Calculated properties

compound; functional; remark; result
titanium trialuminide (112) (I4/mmm) grown on yttrium monosilicide (001) (Cmcm); r2SCAN+rVV10; -; "ideal work of separation (W_sep) 1.90 J m⁻²; d_min (film–substrate) 2.56 Å; work function of TiAl₃ minus that of YSi 1.02 eV"
Mg₃Nb₆O₁₁(011̄2) (P3̄m1) grown on InGaSb₂(001) (P4̄m2) [zincblende (100)]; r2SCAN+rVV10; -; "ideal work of separation (W_sep) 1.19 J m⁻²; d_min (film–substrate) 2.11 Å; interface dipole -1.07 eV"
I-42d CuInSe2(110) on P-4m2 AlInP2(112) [zincblende (110)], fit 2; r2SCAN+rVV10; -; "ideal work of adhesion 1.52 J m⁻²; closest approach of atoms across the junction 2.22 Å; interface dipole 0.06 eV"
calcium fluoride (110) (Fm3̄m) grown on silver hexafluoroantimonate (110) (Ia3̄); r2SCAN+rVV10; -; "ideal work of separation (W_sep) 0.47 J m⁻²; d_min (film–substrate) 2.21 Å; interface dipole -2.03 eV"
BST50(100) (I4mm) [perovskite (110)] grown on gadolinium oxide (110) (Ia3̄); r2SCAN+rVV10; -; "ideal work of separation (W_sep) 1.48 J m⁻²; d_min (film–substrate) 2.25 Å"
zirconia(111) (Fm3̄m) grown on molybdenum disulfide (0001) (R3m); r2SCAN+rVV10; -; "ideal work of separation (W_sep) 0.367 J m⁻²; d_min (film–substrate) 3.05 Å; interface dipole 0.00491 eV"
NbPd₃(101) (I4/mmm) grown on gallium(II) sulfide (0001) (P6₃/mmc); r2SCAN+rVV10; this method failed a lab check: work of separation; ideal work of separation (W_sep) 1.37 J m⁻²
lead(001)/tantalum pentoxide (100) (B-type pentoxide type) stack; r2SCAN+rVV10; this method failed a lab check: a work of adhesion's change between two substrates; "separation work 0.410 J m⁻²; Wad (capped at 2γ_metal) 0.408 J m⁻²; contact angle (CA) 97.2 °"
palladium sulfide (101) (P4₂/m) grown on rubidium iodate (112̄0) (R3m); r2SCAN+rVV10; -; "ideal work of separation (W_sep) 0.74 J m⁻²; d_min (film–substrate) 2.21 Å; interface dipole 1.14 eV"
Pnma CaTiO3(010) on I-42d CuBSe2(101); r2SCAN+rVV10; -; "ideal work of separation (W_sep) 0.724 J m⁻²; d_min (film–substrate) 1.92 Å; interface dipole -2.08 eV"
molybdenum dioxide (101̄) (P2₁/c) grown on tin tungstate (010) (Pnna); r2SCAN+rVV10; this method failed a lab check: work of separation; ideal work of separation (W_sep) 0.52 J m⁻²
PtTe(0001) (R3̄m) grown on palladium ditelluride (0001) (P3̄m1); r2SCAN+rVV10; -; "ideal work of separation (W_sep) 0.70 J m⁻²; d_min (film–substrate) 3.45 Å; work function of PtTe minus that of PdTe₂ -0.01 eV"